Calculated properties

We ran r2SCAN+U on TlW(PO4)2 (P-1) and found that its N_v at room temperature is 3.4e+20 per cm³, its energy separation to the next valence band of the same spin is 0.93 eV and its splitting between the highest spin-up and highest spin-down valence states is 0.98 eV.